Simulation summary

1. BiMgSbO₆ (space group P4₂nm): r2SCAN volume of the conventional unit cell (18 atoms) 215.5 Å³
2. La₄NiPt₂ (space group C2/m): r2SCAN volume of the conventional unit cell (14 atoms) 402.1 Å³, volume per atom 28.72 Å³
3. SbF₃ (space group Ama2): HSEsol volume of the conventional unit cell (16 atoms) 262.1 Å³, volume per atom 16.38 Å³
4. K2Li4BiAs (space group Pmm2): r2SCAN volume of the conventional unit cell (8 atoms) 209.6 Å³
5. Fe₃Co (space group P2/m): PBEsol volume of the conventional unit cell (Z = 1) 44.53 Å³, volume per atom 11.13 Å³
6. Ti₅Sb₃ (space group P6₃/mcm): r2SCAN volume of the conventional unit cell (Z = 2) 303.8 Å³
7. NaLiSrSiO₄ (space group I4̄): PBEsol volume of the conventional unit cell 189.7 Å³, number of formula units Z 2
8. InTeCl (space group P2₁/c): r²SCAN+rVV10 volume of the conventional unit cell 741.8 Å³, number of formula units Z 8
9. Pb₅Ge₂S₅Se₂ (space group R3m): r2SCAN volume of the conventional unit cell (hexagonal axes, Z = 3) 1080 Å³
10. BaPd₂O₄ (space group P2₁/m): PBEsol volume of the conventional unit cell 197.3 Å³, number of atoms in the cell 14
11. Sc₄Co₂RhGa (space group R3̄m): r2SCAN volume of the conventional unit cell (hexagonal axes) 404.2 Å³, number of atoms in the cell 24
12. Nb3VGa2C2 (space group P3m1): r2SCAN volume of the conventional unit cell (Z = 1) 110.4 Å³, volume per atom 13.81 Å³